| crystal | space group | functional | result |
|---|---|---|---|
| tetragonal Ga1 La1 Pd2 Zn1 | I-4m2 | r2SCAN | absolute value of the nuclear quadrupole coupling constant of palladium 80.8 MHz; frequency of the uppermost Pd NQR line 22.2 MHz; electric field gradient Vzz at Zn 0.95 ×10²¹ V/m²; EFG asymmetry (Zn) 0.00; absolute value of the nuclear quadrupole coupling constant of zinc 2.82 MHz; frequency of the uppermost Zn NQR line 0.845 MHz |
| orthorhombic B4 Ir1 La2 Ru4 | Fmmm | r2SCAN | absolute value of the nuclear quadrupole coupling constant of boron 0.864 MHz; frequency of the uppermost B NQR line 0.439 MHz |
| Sr2Bi4Sb | Fmmm | r2SCAN+rVV10 | absolute value of the nuclear quadrupole coupling constant of antimony 326 MHz; frequency of the uppermost Sb NQR line 97.7 MHz |
| orthorhombic Au1 Ga1 La1 | Pnma | r2SCAN | absolute value of the nuclear quadrupole coupling constant of gallium 29.3 MHz; frequency of the uppermost Ga NQR line 14.6 MHz |
| tetragonal Ba2 Co2 Cs1 F11 | I-4m2 | r2SCAN+U | absolute value of the nuclear quadrupole coupling constant of cobalt 232 MHz; frequency of the uppermost Co NQR line 49.5 MHz |
| Ni2CuZn | Cm | r2SCAN | absolute value of the nuclear quadrupole coupling constant of zinc 6.78 MHz; frequency of the uppermost Zn NQR line 1.88 MHz |
| trigonal Hf6 In2 N1 | P-3m1 | r2SCAN | absolute value of the nuclear quadrupole coupling constant of indium 7.02 MHz; frequency of the uppermost In NQR line 1.17 MHz; electric field gradient Vzz at N -0.61 ×10²¹ V/m²; EFG asymmetry (N) 0.00; absolute value of the nuclear quadrupole coupling constant of nitrogen 0.299 MHz; frequency of the uppermost N NQR line 0.224 MHz |
| tetragonal Ga2 Ir4 Ni1 Zn1 | P4/mmm | r2SCAN | absolute value of the nuclear quadrupole coupling constant of zinc 0.163 MHz; frequency of the uppermost Zn NQR line 0.049 MHz |
| tetragonal B2 Co1 Fe1 Hf1 | I-4m2 | r2SCAN | absolute value of the nuclear quadrupole coupling constant of boron 0.194 MHz; frequency of the uppermost B NQR line 0.107 MHz |
| ZrMoSb4 | Cm | r2SCAN | absolute value of the nuclear quadrupole coupling constant of molybdenum 4.32 MHz; frequency of the uppermost Mo NQR line 1.22 MHz |
| tetragonal La1 Mg1 Sc1 Zn1 | P4mm | r2SCAN | absolute value of the nuclear quadrupole coupling constant of scandium 11.9 MHz; frequency of the uppermost Sc NQR line 2.55 MHz; electric field gradient Vzz at Mg -0.31 ×10²¹ V/m²; EFG asymmetry (Mg) 0.00; absolute value of the nuclear quadrupole coupling constant of magnesium 1.48 MHz; frequency of the uppermost Mg NQR line 0.445 MHz |
| orthorhombic C6H2Cl2INO2 | Pnma | r2SCAN+rVV10 | absolute value of the nuclear quadrupole coupling constant of nitrogen 1.12 MHz; frequency of the uppermost N NQR line 0.901 MHz; electric field gradient Vzz at I 125 ×10²¹ V/m²; EFG asymmetry (I) 0.11; absolute value of the nuclear quadrupole coupling constant of iodine 2082 MHz; frequency of the uppermost I NQR line 623 MHz |
| rhombohedral In2 S1 Sc2 | R-3m | r2SCAN | absolute value of the nuclear quadrupole coupling constant of indium 444 MHz; frequency of the uppermost In NQR line 73.9 MHz; electric field gradient Vzz at S 1.06 ×10²¹ V/m²; EFG asymmetry (S) 0.00; absolute value of the nuclear quadrupole coupling constant of sulfur 1.78 MHz; frequency of the uppermost S NQR line 0.890 MHz |
| Li2SrCoO4 | I-42m | r2SCAN+U | absolute value of the nuclear quadrupole coupling constant of strontium 5.65 MHz; frequency of the uppermost Sr NQR line 0.942 MHz; electric field gradient Vzz at Co -0.99 ×10²¹ V/m²; EFG asymmetry (Co) 0.00; absolute value of the nuclear quadrupole coupling constant of cobalt 10.1 MHz; frequency of the uppermost Co NQR line 2.16 MHz |
| MgIn2 | Cmcm | r2SCAN | absolute value of the nuclear quadrupole coupling constant of indium 70.5 MHz; frequency of the uppermost In NQR line 11.7 MHz |
| hexagonal Al1 C2 Ge1 V4 | P-6m2 | r2SCAN | absolute value of the nuclear quadrupole coupling constant of germanium 85.9 MHz; frequency of the uppermost Ge NQR line 14.3 MHz; electric field gradient Vzz at C 0.05 ×10²¹ V/m²; EFG asymmetry (C) 0.00 |
| tetragonal Ni1 Ti1 V1 | P4/nmm | r2SCAN | absolute value of the nuclear quadrupole coupling constant of vanadium 3.37 MHz; frequency of the uppermost V NQR line 0.723 MHz; electric field gradient Vzz at Ni -4.35 ×10²¹ V/m²; EFG asymmetry (Ni) 0.02; absolute value of the nuclear quadrupole coupling constant of nickel 17.1 MHz; frequency of the uppermost Ni NQR line 8.53 MHz |
| RbLiFe2Br8 | C2/m | r2SCAN+U+rVV10 | absolute value of the nuclear quadrupole coupling constant of lithium 0.031 MHz; frequency of the uppermost Li NQR line 0.017 MHz; electric field gradient Vzz at Fe -1.56 ×10²¹ V/m²; EFG asymmetry (Fe) 0.20 |
| Ba4Sn3MoO12 | I4/mmm | r2SCAN+U | absolute value of the nuclear quadrupole coupling constant of molybdenum 6.06 MHz; frequency of the uppermost Mo NQR line 1.82 MHz |
| NaHF2 | R-3m | r2SCAN | absolute value of the nuclear quadrupole coupling constant of hydrogen 0.058 MHz; frequency of the uppermost H NQR line 0.044 MHz; electric field gradient Vzz at F 10.3 ×10²¹ V/m²; EFG asymmetry (F) 0.00 |
| triclinic Br8 Cs1 La1 Sn2 | P-1 | r2SCAN+rVV10 | absolute value of the nuclear quadrupole coupling constant of lanthanum 30.2 MHz; frequency of the uppermost La NQR line 6.47 MHz; electric field gradient Vzz at Sn -13.1 ×10²¹ V/m²; EFG asymmetry (Sn) 0.28 |
| monoclinic Br4 In1 Mn1 Na1 | P2_1/m | r2SCAN+U+rVV10 | absolute value of the nuclear quadrupole coupling constant of manganese 11.2 MHz; frequency of the uppermost Mn NQR line 2.97 MHz; electric field gradient Vzz at In -2.96 ×10²¹ V/m²; EFG asymmetry (In) 0.66; absolute value of the nuclear quadrupole coupling constant of indium 55.2 MHz; frequency of the uppermost In NQR line 8.86 MHz |
| tetragonal As1 B2 Fe5 | I4/mcm | r2SCAN | absolute value of the nuclear quadrupole coupling constant of arsenic 59.6 MHz; frequency of the uppermost As NQR line 29.8 MHz |
| NiAlCrO4 | P41 | r2SCAN+U | absolute value of the nuclear quadrupole coupling constant of aluminum 2.34 MHz; frequency of the uppermost Al NQR line 0.642 MHz; electric field gradient Vzz at Cr -1.78 ×10²¹ V/m²; EFG asymmetry (Cr) 0.24; absolute value of the nuclear quadrupole coupling constant of chromium 6.47 MHz; frequency of the uppermost Cr NQR line 3.27 MHz |
| tetragonal Cu1 P2 Ti1 | P4/nmm | r2SCAN | absolute value of the nuclear quadrupole coupling constant of copper 5.51 MHz; frequency of the uppermost Cu NQR line 2.75 MHz |
| monoclinic Ca2 In1 O6 Ru1 | C2/m | r2SCAN | absolute value of the nuclear quadrupole coupling constant of indium 49.4 MHz; frequency of the uppermost In NQR line 7.76 MHz; electric field gradient Vzz at Ru -0.64 ×10²¹ V/m²; EFG asymmetry (Ru) 0.03; absolute value of the nuclear quadrupole coupling constant of ruthenium 7.11 MHz; frequency of the uppermost Ru NQR line 2.13 MHz |
| La2MnIr4Si3 | P-4m2 | r2SCAN | absolute value of the nuclear quadrupole coupling constant of manganese 21.0 MHz; frequency of the uppermost Mn NQR line 6.31 MHz |
| hexagonal Ag2 S6 Sn1 V3 | P-62m | r2SCAN | absolute value of the nuclear quadrupole coupling constant of vanadium 4.87 MHz; frequency of the uppermost V NQR line 1.04 MHz |
| orthorhombic In1 O4 Sc1 Zn1 | Imma | r2SCAN | absolute value of the nuclear quadrupole coupling constant of scandium 3.86 MHz; frequency of the uppermost Sc NQR line 0.819 MHz; electric field gradient Vzz at In 2.27 ×10²¹ V/m²; EFG asymmetry (In) 0.80; absolute value of the nuclear quadrupole coupling constant of indium 42.4 MHz; frequency of the uppermost In NQR line 6.68 MHz |
| tetragonal Ca1 Cs1 H4 Rb1 | I4mm | r2SCAN | absolute value of the nuclear quadrupole coupling constant of rubidium 0.335 MHz; frequency of the uppermost Rb NQR line 0.168 MHz; electric field gradient Vzz at Ca -0.54 ×10²¹ V/m²; EFG asymmetry (Ca) 0.00; absolute value of the nuclear quadrupole coupling constant of calcium 0.530 MHz; frequency of the uppermost Ca NQR line 0.113 MHz |
| monoclinic Cs1 Gd1 Mo2 O8 | P2/c | r2SCAN | absolute value of the nuclear quadrupole coupling constant of gadolinium 394 MHz; frequency of the uppermost Gd NQR line 197 MHz; electric field gradient Vzz at Mo -7.75 ×10²¹ V/m²; EFG asymmetry (Mo) 0.39; absolute value of the nuclear quadrupole coupling constant of molybdenum 4.12 MHz; frequency of the uppermost Mo NQR line 1.20 MHz |
| tetragonal Rh1 Ti1 Zr1 | P4/nmm | r2SCAN | absolute value of the nuclear quadrupole coupling constant of titanium 4.49 MHz; frequency of the uppermost Ti NQR line 0.962 MHz; electric field gradient Vzz at Rh -0.83 ×10²¹ V/m²; EFG asymmetry (Rh) 0.00 |